DFT results

Task: estimate the rVV10 result for B12 Ga3 I1 K3 S12 Sm1 in P6₃22.
Answer: unit cell volume (Z = 2) 1347 Å³